{"formula": "Hg2AgSbF6", "sg": "P-31m, No. 162", "xc": "r²SCAN+rVV10", "density ρ [g/cm³]": 7.91, "E_compound − E_competing phases [meV per atom]": 16, "E_coh per atom [eV/atom]": 3.06, "Fermi-level density of states [per eV per atom]": 0.08}
{"formula": "BiYbLi", "sg": "Pnma, No. 62", "xc": "r²SCAN + spin-orbit coupling", "remark": "The undoped crystal's own electrons and holes change the coefficient by 10 μV/K or more up to 10²¹ per cm³ at 300 K, up to 10²¹ at 600 K and up to 10²¹ at 900 K, and the second set's often at heavier doping and lower temperature too. Those values, of which some even have their sign reversed, hang on the overlap, and on giving electrons and holes the same relaxation time. r2SCAN can close a real gap; The holes are so heavy that they may hop rather than move in bands, which the calculation assumes", "Seebeck coefficient along c at zero doping and T = 300 K [μV/K]": -65, "Seebeck coefficient along c at zero doping and T = 600 K [μV/K]": -71, "Seebeck coefficient along c at zero doping and T = 900 K [μV/K]": -69}
{"formula": "PdRh9Fe2", "sg": "P4/mmm, No. 123", "xc": "DFT-r2SCAN", "Fe 3d projected DOS at the Fermi level (states/eV per Fe atom)": 0.45, "Rh 4d projected DOS at the Fermi level (states/eV per Rh atom)": 1.19, "Pd 4d projected DOS at the Fermi level (states/eV per Pd atom)": 1.21}
{"formula": "Y3Si2", "sg": "P4/mbm, No. 127", "xc": "r²SCAN+rVV10", "compression modulus [GPa]": 81}
{"formula": "SmNbB4", "sg": "P6/mmm", "xc": "DFT-PBEsol", "300 K nanowire resistivity for a square cross section 8 nm on a side [μΩ-cm]": 22.9}
{"formula": "BiCo2Sc5", "sg": "P4/mmm, No. 123", "xc": "r²SCAN+rVV10", "density ρ [g/cm³]": 5.82, "E_compound − E_competing phases [meV per atom]": 15, "E_coh per atom [eV/atom]": 4.59, "Fermi-level density of states [per eV per atom]": 0.36}
{"formula": "Ti2NbNi2", "sg": "P4/mbm", "xc": "DFT-r2SCAN", "volume [Å³/atom]": 14.4}
{"formula": "UBN", "sg": "Cmcm, No. 63", "xc": "DFT-r2SCAN", "average Bader charge of U [e]": 1.81, "average Bader charge of B [e]": 0.14, "average Bader charge of N [e]": -1.95}
{"formula": "Al3MnLi2NaO7", "sg": "R3m, No. 160", "xc": "r²SCAN+U", "stabilisation energy of the lowest-energy order found (collinear or non-collinear) with respect to the candidate's own magnetic order [meV per magnetic atom]": 38.3, "energy lowering due to spin noncollinearity with the structure frozen [meV per magnetic atom]": 59.1, "spin-spin angle θij of the nearest noncollinear pair [deg]": 120, "energy gain of noncollinear order over the lowest collinear state [meV per magnetic atom]": 38.3, "noncoplanar stabilization energy relative to the most stable coplanar or collinear spin configuration [meV per magnetic atom]": 0.0, "ΔE = E(FM) − E(lowest order, noncollinear included) [meV per magnetic atom]": 450}
{"formula": "Cd2CaSb2", "sg": "P-3m1, No. 164", "case": "n-type conduction", "xc": "r²SCAN + spin-orbit coupling", "remark": "The undoped crystal's own electrons and holes change the coefficient by 10 μV/K or more up to 10¹⁸ per cm³ at 600 K and up to 10¹⁹ at 900 K, and the second set's often at heavier doping and lower temperature too. Those values hang on the gap, and on giving electrons and holes the same relaxation time. r2SCAN usually makes a gap too narrow. HSE06 gives these bands a gap of 0.56 eV", "maximum S²σ/τ at 300 K [×10¹⁰ W/(m K² s)]": 14, "maximum S²σ/τ at 600 K [×10¹⁰ W/(m K² s)]": 40, "maximum S²σ/τ at 900 K [×10¹⁰ W/(m K² s)]": 70}
{"formula": "CsCl-type RuTi", "xc": "r²SCAN + spin-orbit coupling", "remark": "The undoped crystal's own electrons and holes change the coefficient by 10 μV/K or more up to 10²¹ per cm³ at 300 K, up to 10²¹ at 600 K and up to 10²¹ at 900 K, and the second set's often at heavier doping and lower temperature too. Those values hang on the overlap, and on giving electrons and holes the same relaxation time. HSE06 gives these bands no gap", "undoped electrical conductivity over relaxation time at 300 K [×10¹⁸ per Ω m s]": 450, "undoped electrical conductivity over relaxation time at 600 K [×10¹⁸ per Ω m s]": 450, "undoped electrical conductivity over relaxation time at 900 K [×10¹⁸ per Ω m s]": 450}
{"formula": "cubic perovskite MoBaO3", "xc": "DFT-r2SCAN", "magnetization M [μB/atom]": 0.00}
{"formula": "ReHf2S3Se3", "sg": "Cm, No. 8", "xc": "r²SCAN+rVV10", "a [Å]": 12.90, "b [Å]": 3.424, "unit-cell parameter c [Å]": 10.24, "density ρ [g/cm³]": 7.414, "average nearest-neighbor distance ⟨dNN⟩ [Å]": 2.515, "interaxial angle β in the conventional cell [deg]": 119.8}
{"formula": "Bi4Ti3Ca", "sg": "Fmmm, No. 69", "xc": "DFT-r2SCAN", "CIELAB lightness L*": 76, "a* value": 3, "CIE b*": 4, "C* value in CIELAB color space": 5}
{"formula": "C18H26K2N2O4S4", "sg": "P-1", "case": "holes", "xc": "HSE06 + spin-orbit coupling", "remark": "The holes are so heavy that they may hop rather than move in bands, which the calculation assumes", "S (900 K, doping 1e+18 cm⁻³) [μV/K]": 755, "S (900 K, doping 1e+19 cm⁻³) [μV/K]": 556, "S (900 K, doping 1e+20 cm⁻³) [μV/K]": 358, "S (900 K, doping 1e+21 cm⁻³) [μV/K]": 155}
{"formula": "BiTh2TaO8", "sg": "I-42m", "xc": "DFT-r2SCAN", "compression modulus [GPa]": 132}
{"formula": "In5Ga2AlN8", "sg": "P3m1", "case": "As substituting for N (site 2 of 8), 1 in 24", "xc": "DFT-r2SCAN", "energy of substitution [eV]": 1.84}
{"formula": "HfVWSi6", "sg": "Fmm2", "xc": "PET-MAD-S 1.6 (machine-learned potential)", "compression modulus [GPa]": 158}
{"formula": "AgZnPd10", "sg": "C2/m, No. 12", "xc": "optB86b-vdW", "remark": "doubtful: it includes the strain energy of another functional's geometry", "energy of mixing ΔE_mix (reference states: Pd5Zn and Pd5Ag, both in space group C2/m) [meV per atom]": -3.063}
{"formula": "calcium tungsten oxide", "sg": "Cmc2_1, No. 36", "xc": "r²SCAN shifted to the HSE06 gap", "na(589 nm)": 2.23, "refractive index along the b axis at 589 nm": 2.28, "refractive index n in the crystallographic c direction at λ = 589 nm": 2.22, "expt.": "CaWO4 (scheelite): refractive index 1.934 (single crystal, along c, red light); CaWO4 (scheelite, I41/a): refractive index 1.92 (at 589 nm, in the basal plane)"}
{"formula": "Ag6SbAsS6", "sg": "R3, No. 146", "xc": "HSE06 + spin-orbit coupling", "undoped electrical conductivity over relaxation time along the a axis at 900 K [×10¹⁸ per Ω m s]": 0.00011, "undoped electrical conductivity over relaxation time along the c axis at 900 K [×10¹⁸ per Ω m s]": 7.6e-05}
{"formula": "Mo2Si", "sg": "I4/mcm", "xc": "DFT (LDA)", "volume [Å³/atom]": 14.0}
{"formula": "Zr3RhAu2Al3", "sg": "P-62m", "xc": "DFT-r2SCAN", "Zr 4d orbital occupancy per atom": 3.0, "Zr 4d-band center vs. EF (occupied states) [eV]": -2.11, "Rh 4d orbital occupancy per atom": 8.4, "Rh 4d-band center vs. EF (occupied states) [eV]": -3.06, "Au 5d orbital occupancy per atom": 9.4, "Au 5d-band center vs. EF (occupied states) [eV]": -5.63}
{"formula": "ScZnAl", "sg": "Imma", "xc": "DFT-r2SCAN", "Sc 3d orbital occupancy per atom": 2.0, "Sc 3d-band center vs. EF (occupied states) [eV]": -1.43, "Zn 3d orbital occupancy per atom": 9.9, "Zn 3d-band center vs. EF (occupied states) [eV]": -7.57, "Al 3p orbital occupancy per atom": 2.9, "Al 3p-band center vs. EF (occupied states) [eV]": -3.23}